First-principles data

Within r2SCAN+rVV10, C16H18ClNO [No. 2] is found to have an electric field gradient (EFG) V_zz at oxygen nuclei of -11.9 ×10²¹ V/m², an O quadrupolar asymmetry parameter η_Q of 0.49, an O NQCC (absolute value) of 7.38 MHz, an O NQR frequency ν_NQR (highest line) of 2.12 MHz, an electric field gradient (EFG) V_zz at nitrogen nuclei of -6.90 ×10²¹ V/m² and a N quadrupolar asymmetry parameter η_Q of 0.27.
Cs2MgCd2Te4 (cesium magnesium cadmium telluride) [No. 12] was studied in r2SCAN+rVV10, where its electric field gradient (EFG) V_zz at cesium nuclei equals -3.44 ×10²¹ V/m², its Cs quadrupolar asymmetry parameter η_Q equals 0.57, its Cs NQCC (absolute value) equals 0.285 MHz, its Cs NQR frequency ν_NQR (highest line) equals 0.059 MHz, its electric field gradient (EFG) V_zz at magnesium nuclei equals 2.28 ×10²¹ V/m² and its Mg quadrupolar asymmetry parameter η_Q equals 0.13.
intermetallic La6MgCo3 [No. 36] was studied in DFT (r2SCAN), where its electric field gradient (EFG) V_zz at magnesium nuclei equals -1.62 ×10²¹ V/m², its Mg quadrupolar asymmetry parameter η_Q equals 0.05, its Mg NQCC (absolute value) equals 7.78 MHz and its Mg NQR frequency ν_NQR (highest line) equals 2.33 MHz.
Within DFT (r2SCAN), Ca2Ni4InSn3 [P-4m2] is found to have an electric field gradient (EFG) V_zz at calcium nuclei of 0.48 ×10²¹ V/m², a Ca quadrupolar asymmetry parameter η_Q of 0.34, a Ca NQCC (absolute value) of 0.472 MHz, a Ca NQR frequency ν_NQR (highest line) of 0.100 MHz, an electric field gradient (EFG) V_zz at indium nuclei of -2.51 ×10²¹ V/m² and an In quadrupolar asymmetry parameter η_Q of 0.00.
Within r2SCAN+rVV10, ytterbium(II) iodide [No. 164] is found to have an electric field gradient (EFG) V_zz at ytterbium nuclei of -0.101 ×10²¹ V/m², an Yb quadrupolar asymmetry parameter η_Q of 0.00, an electric field gradient (EFG) V_zz at iodine nuclei of -0.93 ×10²¹ V/m², an I quadrupolar asymmetry parameter η_Q of 0.00, an I NQCC (absolute value) of 15.4 MHz and an I NQR frequency ν_NQR (highest line) of 4.63 MHz.
Within DFT (r2SCAN), Ca2Au2Zn3 [C2/m] is found to have an electric field gradient (EFG) V_zz at calcium nuclei of -1.58 ×10²¹ V/m², a Ca quadrupolar asymmetry parameter η_Q of 0.71, a Ca NQCC (absolute value) of 1.56 MHz and a Ca NQR frequency ν_NQR (highest line) of 0.316 MHz.
Within r2SCAN+rVV10, CsBiSnTe3 (cesium bismuth tin telluride) [No. 11] is found to have an electric field gradient (EFG) V_zz at cesium nuclei of -5.09 ×10²¹ V/m², a Cs quadrupolar asymmetry parameter η_Q of 0.72, a Cs NQCC (absolute value) of 0.422 MHz, a Cs NQR frequency ν_NQR (highest line) of 0.085 MHz, an electric field gradient (EFG) V_zz at bismuth nuclei of 2.71 ×10²¹ V/m² and a Bi quadrupolar asymmetry parameter η_Q of 0.25.
NiLi2P2S6 [No. 149] was studied in DFT (r2SCAN), where its electric field gradient (EFG) V_zz at sulfur nuclei equals 18.7 ×10²¹ V/m², its S quadrupolar asymmetry parameter η_Q equals 0.31, its S NQCC (absolute value) equals 31.3 MHz and its S NQR frequency ν_NQR (highest line) equals 15.9 MHz.
Within r2SCAN+rVV10, RbTlI2 [P4/mmm] is found to have an electric field gradient (EFG) V_zz at rubidium nuclei of 0.27 ×10²¹ V/m², a Rb quadrupolar asymmetry parameter η_Q of 0.00, a Rb NQCC (absolute value) of 0.885 MHz, a Rb NQR frequency ν_NQR (highest line) of 0.442 MHz, an electric field gradient (EFG) V_zz at thallium nuclei of 0.01 ×10²¹ V/m² and a Tl quadrupolar asymmetry parameter η_Q of 0.00.
Within DFT (r2SCAN), Zr4Rh2N [Fd-3m] is found to have an electric field gradient (EFG) V_zz at rhodium nuclei of 3.26 ×10²¹ V/m², a Rh quadrupolar asymmetry parameter η_Q of 0.00, an electric field gradient (EFG) V_zz at nitrogen nuclei of 0.51 ×10²¹ V/m², a N quadrupolar asymmetry parameter η_Q of 0.00, a N NQCC (absolute value) of 0.251 MHz and a N NQR frequency ν_NQR (highest line) of 0.188 MHz.
Rb4Cd2PbSn [Amm2] was studied in DFT (r2SCAN), where its electric field gradient (EFG) V_zz at cadmium nuclei equals -23.6 ×10²¹ V/m², its Cd quadrupolar asymmetry parameter η_Q equals 0.25, its electric field gradient (EFG) V_zz at lead nuclei equals 13.4 ×10²¹ V/m², its Pb quadrupolar asymmetry parameter η_Q equals 0.96, its electric field gradient (EFG) V_zz at tin nuclei equals -4.66 ×10²¹ V/m² and its Sn quadrupolar asymmetry parameter η_Q equals 0.76.
Within r2SCAN+rVV10, Cs2PbS2 (cesium lead sulfide) [No. 14] is found to have an electric field gradient (EFG) V_zz at lead nuclei of 23.2 ×10²¹ V/m² and a Pb quadrupolar asymmetry parameter η_Q of 0.85.
Within r2SCAN+rVV10, Mn2Ba2Sb2O [No. 194] is found to have an electric field gradient (EFG) V_zz at manganese nuclei of -4.01 ×10²¹ V/m², a Mn quadrupolar asymmetry parameter η_Q of 0.02, a Mn NQCC (absolute value) of 32.0 MHz, a Mn NQR frequency ν_NQR (highest line) of 9.60 MHz, an electric field gradient (EFG) V_zz at antimony nuclei of -8.72 ×10²¹ V/m² and a Sb quadrupolar asymmetry parameter η_Q of 0.01.
Within DFT (r2SCAN), Ba2Pt3Sn4Ge (barium platinum tin germanide) [No. 115] is found to have an electric field gradient (EFG) V_zz at barium nuclei of -4.09 ×10²¹ V/m², a Ba quadrupolar asymmetry parameter η_Q of 0.27, a Ba NQCC (absolute value) of 23.4 MHz, a Ba NQR frequency ν_NQR (highest line) of 11.8 MHz, an electric field gradient (EFG) V_zz at germanium nuclei of -14.9 ×10²¹ V/m² and a Ge quadrupolar asymmetry parameter η_Q of 0.00.
Within DFT (r2SCAN), intermetallic Hf4FeCo [No. 97] is found to have an electric field gradient (EFG) V_zz at hafnium nuclei of 21.6 ×10²¹ V/m², a Hf quadrupolar asymmetry parameter η_Q of 0.76, a Hf NQCC (absolute value) of 1757 MHz, a Hf NQR frequency ν_NQR (highest line) of 353 MHz, an electric field gradient (EFG) V_zz at iron nuclei of -4.21 ×10²¹ V/m² and a Fe quadrupolar asymmetry parameter η_Q of 0.09.
GdBi4O8 [Cm] was studied in DFT (r2SCAN), where its electric field gradient (EFG) V_zz at gadolinium nuclei equals 7.85 ×10²¹ V/m², its Gd quadrupolar asymmetry parameter η_Q equals 0.14, its Gd NQCC (absolute value) equals 241 MHz and its Gd NQR frequency ν_NQR (highest line) equals 121 MHz.